DFT results

## HfTaV$_2$S$_8$ (P2/m, No. 10)
rev-vdW-DF2 results
volume of the conventional unit cell: 225.9 Å³
number of atoms in the cell: 12
volume per atom: 18.82 Å³

## Bi$_2$FeAlO$_6$ (C2/m, No. 12)
PBEsol results
volume of the conventional unit cell: 522.4 Å³
number of formula units Z: 4

## Sn$_2$HfS$_6$ (P-3m1, No. 164)
LDA results
unit cell volume (Z = 1): 193.0 Å³

## AgTaOCl$_4$ (C2/m, No. 12)
r²SCAN+rVV10 results
cell volume (Z = 2): 311.9 Å³

## VCoB$_3$ (Cmcm, No. 63)
r2SCAN results
volume of the conventional unit cell: 154.0 Å³
number of atoms in the cell: 20

## B2NSb (P3m1)
rev-vdW-DF2 results
unit cell volume: 167.4 Å³
number of formula units Z: 3

## Mg$_2$Ni$_{12}$P$_7$ (P-6, No. 174)
r2SCAN results
unit cell volume: 246.8 Å³
number of atoms in the cell: 21
volume per atom: 11.75 Å³

## Zn4Be6Ge3Si7N20 (Pm)
HSE06 results
unit cell volume: 373.2 Å³
number of atoms in the cell: 40
volume per atom: 9.330 Å³

## cotunnite-type thorium disulfide
vdW-DF2 results
unit cell volume: 294.4 Å³
number of atoms in the cell: 12

## BaMg$_4$Si$_3$ (P4/mmm, No. 123)
PBE results
conventional cell volume: 184.1 Å³
number of atoms in the cell: 8

## NiCuAl$_2$ (P4/mmm, No. 123)
PBEsol results
unit cell volume: 49.01 Å³
number of formula units Z: 1

## Co$_4$Al$_3$Ge (P4/mmm, No. 123)
HISS results
remark: doubtful
unit cell volume: 92.05 Å³
number of atoms in the cell: 8

## BaMn$_2$P$_2$ (I4/mmm, No. 139)
PET-OMat-S (machine-learned potential) results
volume of the unit cell (10 atoms): 186.1 Å³

## NbRuC (P3m1, No. 156)
r2SCAN results
unit cell volume: 38.62 Å³
number of formula units Z: 1

## LiCrV(PO$_4$)$_2$F$_2$ (P1, No. 1)
r²SCAN+U results
conventional cell volume (15 atoms): 168.2 Å³

## LaCo$_2$Ga$_2$ (I4/mmm, No. 139)
r2SCAN results
unit cell volume (10 atoms): 172.4 Å³
volume per atom: 17.24 Å³